- ordered W0.75Mo0.25Se2 (space group P-6m2, hexagonal): HSE06 p-type Fermi surface complexity factor calculated with the HSE06 hybrid functional 2.5, m_h* in the lightest direction (HSE06) 0.49 m0, m_h* in the heaviest direction (HSE06) 4.57 m0, minimum same-k energy spacing between the topmost valence band and the next near the valence band maximum in HSE06 0.00 eV, assured N_v*K* for holes (HSE06) 0.9, assured hole density-of-states effective mass (HSE06) 0.84 m0